CuAl3P2Se2 in P-4m2, C on P's site / hybrid DFT (HSE06) / acceptor ionization energy (-/0) 0.18 eV / (-/0) acceptor level below the conduction band 1.73 eV
monoclinic ZrO2, pair made of a missing O atom and a Sr atom occupying a Zr lattice site (VO–SrZr) / PBE0 (remark: the host may rearrange around Sr_Zr–v_O(+2)) / (0/2+) transition level above the valence band 1.28 eV
MgMoTeO6 in P21212, #18, missing Mo atom (VMo) / r2SCAN+rVV10 with HSE06 band edges / (+/2+) double donor level above the valence band 1.08 eV / (+/2+) double donor level below the conduction band 3.11 eV / (0/+) donor level above the valence band 1.23 eV / donor ionization energy (0/+) 2.96 eV / (2-/0) transition level above the valence band 1.70 eV / (2-/0) transition level below the conduction band 2.49 eV
Sr2ZrO4 in Pbam, #55, Zr self-interstitial (Zr_i) / r2SCAN with HSE06 band edges (remark: further charges may be stable) / (2+/3+) triple donor level above the valence band 3.06 eV / (2+/3+) triple donor level below the conduction band 2.05 eV / (+/2+) double donor level above the valence band 3.89 eV / (+/2+) double donor level below the conduction band 1.22 eV
Ga2Te5 in I4/m, #87, I atom occupying a Te lattice site (ITe), Wyckoff site 8h, x = 0.19, y = 0.33, z = 0 / hybrid DFT (HSE06) (remark: further charges may be stable) / (0/+) donor level above the valence band 1.51 eV / donor ionization energy (0/+) 0.00 eV
AsF5 in I4/m, F vacancy, site 8h at 0.07 0.26 0 / r2SCAN+rVV10 with HSE06 band edges (remark: By its imaginary polar vibration the perfect crystal would distort at 0 K, and these numbers are for the undistorted form) / (0/+) donor level above the valence band 4.26 eV / donor ionization energy (0/+) 2.46 eV / acceptor ionization energy (-/0) 4.52 eV / (-/0) acceptor level below the conduction band 2.20 eV
monoclinic HfO2 in P21/c, #14, pair made of a Ti atom occupying a Hf lattice site and a Lu atom occupying a Hf lattice site (TiHf–LuHf) / DFT (r2SCAN) / (2-/-) double acceptor level above the valence band 3.63 eV / (3-/2-) triple acceptor level above the valence band 4.66 eV
TbSF in P4/nmm, #129, S-on-F antisite (SF) / r2SCAN with HSE06 band edges (remark: 4f levels left out) / (0/+) donor level above the valence band 0.88 eV / donor ionization energy (0/+) 1.30 eV / acceptor ionization energy (-/0) 0.89 eV / (-/0) acceptor level below the conduction band 1.28 eV
Li2SrGeS4 in I-42m, Eu on Sr's site / hybrid DFT (HSE06) / (0/+) donor level above the valence band 0.40 eV / donor ionization energy (0/+) 2.84 eV
rock salt SrO in Fm-3m, #225, missing Sr atom (VSr) / r2SCAN with HSE06 band edges / (2-/-) double acceptor level above the valence band 1.35 eV / (2-/-) double acceptor level below the conduction band 3.45 eV
AgZnPS4 in Pna21, #33, missing S atom (VS), crystallographic site 4a located at 0.17, 0.95, 0.85 / hybrid DFT (HSE06) (remark: further charges may be stable) / (+/2+) double donor level above the valence band 0.60 eV / (+/2+) double donor level below the conduction band 2.80 eV / (0/+) donor level above the valence band 0.79 eV / donor ionization energy (0/+) 2.60 eV
CdGeN2 in Pna21, Fe on Ge's site / hybrid DFT (HSE06) / (+/2+) double donor level above the valence band 0.41 eV / (+/2+) double donor level below the conduction band 1.85 eV / (0/+) donor level above the valence band 0.53 eV / donor ionization energy (0/+) 1.73 eV / acceptor ionization energy (-/0) 1.10 eV / (-/0) acceptor level below the conduction band 1.16 eV
MgHg2S3 in Imm2, #44, missing S atom (VS), 4d position, fractional coordinates 0, 0.16, 0.25 / hybrid DFT (HSE06) / (0/2+) transition level above the valence band 1.22 eV / (0/2+) transition level below the conduction band 0.32 eV
α-quartz GeO2 in P3121, #152, pair made of a F atom occupying an O lattice site and a F atom occupying an O lattice site (FO–FO) / DFT (r2SCAN) / (0/2+) transition level above the valence band 2.22 eV / (2-/0) transition level above the valence band 4.38 eV
Ba4Zr3O10 in I4/mmm, #139, Zr-on-Ba antisite (ZrBa), reduced coordinates (0, 0, 0.3), position 4e / hybrid DFT (HSE06) (remark: further charges may be stable) / (0/2+) transition level above the valence band 4.50 eV / (0/2+) transition level below the conduction band 0.18 eV
AgInW2O8 in P2/c, #13, interstitial H (H_i) / r2SCAN with HSE06 band edges / (0/+) donor level above the valence band 2.80 eV / donor ionization energy (0/+) 0.72 eV
MgO in Fm-3m, B on Mg's site next to F on O's site / PBE0 (remark: B_Mg–F_O can rearrange into a lower defect) / (+/2+) double donor level above the valence band 5.58 eV / (0/+) donor level above the valence band 5.92 eV / acceptor ionization energy (-/0) 6.56 eV
AgCdInS3 in Cm, #8, F atom occupying a S lattice site (FS), crystallographic site 2a located at 0.5, 0, 0.25 / hybrid DFT (HSE06) / (0/+) donor level above the valence band 1.23 eV / donor ionization energy (0/+) 0.02 eV
24R-SiC in R3m, #160, Si self-interstitial (Si_i) / r2SCAN with HSE06 band edges (remark: further charges may be stable) / (2+/4+) transition level above the valence band 1.12 eV / (2+/4+) transition level below the conduction band 1.49 eV / (+/2+) double donor level above the valence band 2.44 eV / (+/2+) double donor level below the conduction band 0.17 eV
Ac3Si2S8I in C2/c, #15, Si-on-S antisite (SiS), crystallographic site 8f, atomic coordinates (0.22, 0.43, 0.41) / r2SCAN+rVV10 with HSE06 band edges (remark: further charges may be stable) / acceptor ionization energy (-/0) 2.15 eV / (-/0) acceptor level below the conduction band 1.86 eV / (2-/-) double acceptor level above the valence band 2.90 eV / (2-/-) double acceptor level below the conduction band 1.10 eV
2H-YCuO2 in P63/mmc, O vacancy / r2SCAN with HSE06 band edges (remark: further charges may be stable) / (+/2+) double donor level above the valence band 0.97 eV / (+/2+) double donor level below the conduction band 2.98 eV / (0/+) donor level above the valence band 1.33 eV / donor ionization energy (0/+) 2.61 eV
amorphous Al2O3, Ba on Al's site, mean over sites / hybrid DFT (HSE06) (remark: this method failed its lab check; a learned potential made the glass; the carrier often lies away from the defect) / acceptor ionization energy (-/0) 1.23 eV / (-/0) acceptor level below the conduction band 4.24 eV
HgBeS2 in Pna21, #33, Eu atom occupying a Hg lattice site (EuHg) / r2SCAN with HSE06 band edges / (0/+) donor level above the valence band 0.89 eV / donor ionization energy (0/+) 1.69 eV
AlAsO4 in P3121, F on O's site, site 6c at 0.11 0.7 0.28 / r2SCAN with HSE06 band edges / (0/+) donor level above the valence band 3.44 eV / donor ionization energy (0/+) 2.84 eV / acceptor ionization energy (-/0) 3.78 eV / (-/0) acceptor level below the conduction band 2.50 eV
CuAu-ordered In0.5Al0.5As in P-4m2, #115, missing As atom (VAs) / r2SCAN+rVV10 with HSE06 band edges (remark: further charges may be stable) / (-/+) transition level above the valence band 1.07 eV / (-/+) transition level below the conduction band 0.46 eV
delta-SrSiO3, Li atom occupying a Sr lattice site (LiSr), Wyckoff 2i, at 0.41 0.77 0.35 in direct coordinates / r2SCAN with HSE06 band edges (remark: further charges may be stable) / acceptor ionization energy (-/0) 1.61 eV / (-/0) acceptor level below the conduction band 4.58 eV
α-CuInSe2, Se-on-In antisite (SeIn) / r2SCAN with HSE06 band edges / (0/+) donor level above the valence band 0.40 eV / donor ionization energy (0/+) 0.36 eV / acceptor ionization energy (-/0) 0.67 eV / (-/0) acceptor level below the conduction band 0.08 eV
alpha-Ge, pair made of S at a substitutional site and C at a substitutional site (SGe–CGe) / hybrid DFT (HSE06) / (0/+) donor level above the valence band 0.26 eV / donor ionization energy (0/+) 0.48 eV
bixbyite In2O3, Na atom occupying an In lattice site (NaIn), 24d site (0.28, 0, 0.25) / DD-RSH-CAM (remark: further charges may be stable) / (2-/-) double acceptor level above the valence band 2.49 eV / (2-/-) double acceptor level below the conduction band 1.20 eV
ordered GaSb0.5P0.5 in I-42d, #122, Mg atom occupying a Ga lattice site (MgGa) / r2SCAN with HSE06 band edges / acceptor ionization energy (-/0) 0.03 eV / (-/0) acceptor level below the conduction band 1.57 eV
WS2 in P-6m2, W vacancy, site 2h at 1/3 2/3 0.32 / hybrid DFT (HSE06) (remark: further charges may be stable) / acceptor ionization energy (-/0) 0.48 eV / (-/0) acceptor level below the conduction band 1.21 eV / (2-/-) double acceptor level above the valence band 1.19 eV / (2-/-) double acceptor level below the conduction band 0.49 eV
ScGa3N4 in Cm, Sc vacancy / hybrid DFT (HSE06) (remark: further charges may be stable) / (2+/3+) triple donor level above the valence band 1.11 eV / (2+/3+) triple donor level below the conduction band 2.28 eV / (+/2+) double donor level above the valence band 1.61 eV / (+/2+) double donor level below the conduction band 1.78 eV / (-/+) transition level above the valence band 1.67 eV / (-/+) transition level below the conduction band 1.72 eV